Calculated properties

rutile SnO2 (P42/mnm), Zn on Sn's site next to interstitial H
functional: HSE06
binding energy (positive if they attract) (Zn_Sn(-1) + H_i(+1) → Zn_Sn–H_i(0)): 1.12 eV
binding energy (positive if they attract) (Zn_Sn(-2) + H_i(+1) → Zn_Sn–H_i(-1)): 1.36 eV

zinc-blende Si₀.₅Ge₀.₅, F interstitial paired with a Si monovacancy, ordered alloy
functional: HSE06
remark: v_Si–F_i(+1) can rearrange into a lower defect; F_i(+1) can rearrange into a lower defect; F_i can rearrange into a lower defect
binding energy (positive if they attract) (Fermi level at the valence band's top): 1.51 eV